First-principles data

Q: What does r2SCAN+D3(BJ) give for S3 Te1 W2 (C2/m, no. 12)?
A: The avg. interlayer spacing is 6.504 Å.